ZrCrCo (Amm2)
functional: r²SCAN
magnetisation: 0.40 T
spin polarisation at Fermi level: -20 %

DyGdSe2I2 (Pmm2)
functional: r2SCAN+rVV10
nearest neighbours (Dy–Se): 2.84 Å
nearest neighbours (Gd–Se): 2.85 Å
nearest neighbours (Dy–I): 3.03 Å
nearest neighbours (Gd–I): 3.05 Å